Within DFT (PBEsol), tetragonal Ti-Co-Al compound TiCo2Al2 in I4/mmm, no. 139 is found to have a unit cell volume (Z = 2) of 129.9 Å³. rhombohedral PbBi2SnO6 (lead bismuth tin oxide) in R3, no. 146 was studied in SevenNet-l3i5 (machine-learned potential), where its unit cell volume (hexagonal axes) equals 491.9 Å³, its number of formula units Z equals 3 and its volume per atom equals 16.40 Å³. Within DFT (r2SCAN), rhombohedral PbSnO3 (lead tin oxide) in R-3, no. 148 is found to have a unit cell volume (hexagonal axes) of 515.6 Å³ and a number of formula units Z of 6. tetragonal Zr-Ti-Ag compound ZrTi2Ag in P4/mmm, no. 123 was studied in DFT (r2SCAN), where its unit cell volume (4 atoms) equals 75.24 Å³. Na2PtZrO5 in Pnma was studied in DFT (r2SCAN), where its unit cell volume (Z = 4) equals 434.2 Å³. orthorhombic Hg2GeO4 in Fddd, no. 70 was studied in DFT (PBEsol), where its unit cell volume (Z = 8) equals 824.5 Å³. monoclinic K3Ba6SbAs2O3 in C2/m, no. 12 was studied in hybrid DFT (HSE06), where its unit cell volume equals 881.6 Å³ and its number of formula units Z equals 2. trigonal NbSiC2 in P3m1, no. 156 was studied in SevenNet-l3i5 (machine-learned potential), where its unit cell volume (Z = 4) equals 199.1 Å³. tetragonal PrCoSi3 (praseodymium cobalt silicide) in I4mm, no. 107 was studied in DFT (r2SCAN), where its unit cell volume equals 164.2 Å³ and its number of formula units Z equals 2. Within DFT (PBEsol), rhombohedral Ag3ScCl6 (silver scandium chloride) in R-3, no. 148 is found to have a unit cell volume (hexagonal axes, Z = 3) of 676.6 Å³. Within LAK, tetragonal SrC2 in I4/mmm is found to have a unit cell volume of 116.3 Å³ and a number of atoms in the cell of 6. Pt4GeTe5 in R-3m was studied in DFT (r2SCAN), where its unit cell volume (hexagonal axes, 30 atoms) equals 660.8 Å³.